First-principles data

* hexagonal Ti2ON (space group No. 189): DFT (r2SCAN) net magnetic moment 0.00 μB per formula unit
* monoclinic MnFe2Ni3 (space group No. 10): WC (remark: another spin order may be lower) magnetic moment per formula unit 8.53 μB